First-principles data

Formula & Symmetry & Method & Remark & Total magnetic moment per formula unit [μB] \\
\hline
LiV2O5 & C2/m, No. 12 & r2SCAN+U & - & 0.00 \\
TaRhCoPt & Pmmm, No. 47 & r2SCAN-L & another spin order may be lower & 0.83 \\
CoNiCu & I4mm, No. 107 & PBE & another spin order may be lower & 2.16 \\
MnPt3Te8 & R-3m, No. 166 & r2SCAN+rVV10 & - & 3.25 \\